Ga2S3 (space group Cmc2_1, No. 36) / DFT (r2SCAN) / ionisation energy of a hydrogen-like donor 61.0 meV / effective donor Bohr radius a_D 13.6 Å / static dielectric constant for point-charge screening 8.7